First-principles data

MACE-MPA-0 (machine-learned potential) run on Al1 Ge1 Mn6 in P-6m2 (remark: not the ground state) finished: volume of the unit cell (Z = 1) = 95.90 Å³
PET-OMat-S (machine-learned potential) run on Hg1 Mg1 Pd1 Zr1 in F-43m finished: volume of the unit cell = 307.9 Å³, number of formula units Z = 4
PET-MAD-S 1.6 (machine-learned potential) run on PtSn2 in Pnnm finished: volume of the unit cell (6 atoms) = 139.1 Å³
MS-B86bl run on Ca1 Ge2 Pd1 Rh1 in I-4m2 finished: volume of the unit cell (10 atoms) = 182.9 Å³
r²SCAN+rVV10 run on La2 Ni1 S6 Zn1 in P2_1/c finished: volume of the unit cell = 809.6 Å³, number of formula units Z = 4, volume per atom = 20.24 Å³
DFT-r2SCAN run on Tl2CdO2 in R-3m finished: volume of the unit cell (hexagonal axes) = 287.9 Å³, number of formula units Z = 3
revPBE run on P2 Sc1 in P6/mmm finished: volume of the unit cell (Z = 1) = 51.17 Å³, volume per atom = 17.06 Å³
vdW-DF3-opt2 run on Sb1 Te2 in P-3m1 finished: volume of the unit cell = 95.13 Å³, number of formula units Z = 1
PET-OMat-S (machine-learned potential) run on Al1 Ti3 Zn1 in Cmcm finished: volume of the unit cell = 323.9 Å³, number of atoms in the cell = 20
DFT-r2SCAN run on S1 Te1 Zn2 in I-42d finished: volume of the unit cell (16 atoms) = 379.2 Å³
DFT-HSE06 run on Cu1 La1 O2 in P6_3/mmc finished: volume of the unit cell = 144.3 Å³, number of formula units Z = 2
DFT-r2SCAN run on C3 Ta4 W1 in P6_3/mmc finished: volume of the unit cell (16 atoms) = 205.8 Å³, volume per atom = 12.86 Å³
r²SCAN+U run on rhombohedral lanthanum ferrite finished: volume of the unit cell (hexagonal axes) = 364.8 Å³, number of formula units Z = 6
r²SCAN+D3(BJ) run on strontium subnitride in R-3m finished: volume of the unit cell (hexagonal axes) = 262.4 Å³, number of formula units Z = 3
DFT-PBE run on As3 In4 Sb1 in P3m1 finished: volume of the unit cell = 253.0 Å³, number of formula units Z = 1, volume per atom = 31.63 Å³
DFT (LDA) run on CaRh2Ge2 in I4/mmm finished: volume of the unit cell (Z = 2) = 170.5 Å³, volume per atom = 17.05 Å³
DFT-r2SCAN run on Cu2 Mg1 N4 W1 in I-42m finished: volume of the unit cell (16 atoms) = 191.8 Å³
HISS run on Pb2 Ru1 in I4/mcm finished: volume of the unit cell (12 atoms) = 253.1 Å³
MS1 run on NbRu3 in I4/mmm finished: volume of the unit cell (Z = 2) = 115.7 Å³
r²SCAN+rVV10 run on Bi2 Pb1 Pd4 Sn1 in Cm finished: volume of the unit cell = 325.8 Å³, number of formula units Z = 2, volume per atom = 20.36 Å³
r²SCAN+U run on Mn2 O8 P2 Sr1 in P-1 finished: volume of the unit cell (52 atoms) = 687.4 Å³, volume per atom = 13.22 Å³
SevenNet-0+D3(BJ) (machine-learned potential) run on B2 F8 Mg1 in P-3m1 finished: volume of the unit cell = 128.8 Å³, number of atoms in the cell = 11, volume per atom = 11.71 Å³
DFT-r2SCAN run on Li2YInS4 in P2/m finished: volume of the unit cell = 157.0 Å³, number of formula units Z = 1, volume per atom = 19.62 Å³
MS2 run on Al1 As1 Ga1 Sb1 in I2_12_12_1 finished: volume of the unit cell = 410.1 Å³, number of atoms in the cell = 16
DFT (LDA) run on Ge1 Ru3 in P6_3/mmc finished: volume of the unit cell (8 atoms) = 107.0 Å³
DFT-PBEsol run on B5N4As in I-4m2 finished: volume of the unit cell = 143.1 Å³, number of atoms in the cell = 20, volume per atom = 7.157 Å³
MS0 run on As2 In3 N1 in I-4m2 finished: volume of the unit cell = 283.2 Å³, number of formula units Z = 2
DFT-r2SCAN run on infinite-layer LaPdO2 finished: volume of the unit cell (4 atoms) = 57.40 Å³
DFT-r2SCAN run on NiPtZn3Sn2 in P63/mmc finished: volume of the unit cell = 238.6 Å³, number of atoms in the cell = 14, volume per atom = 17.04 Å³
MACE-MPA-0 (machine-learned potential) run on As1 Au1 O4 in I-4 finished: volume of the unit cell (Z = 2) = 176.8 Å³
r²SCAN+rVV10 run on BaCo2P2 in I4/mmm finished: volume of the unit cell (10 atoms) = 176.2 Å³
DFT-r2SCAN run on Fe1 Na1 S2 in R3 finished: volume of the unit cell (hexagonal axes, Z = 9) = 950.0 Å³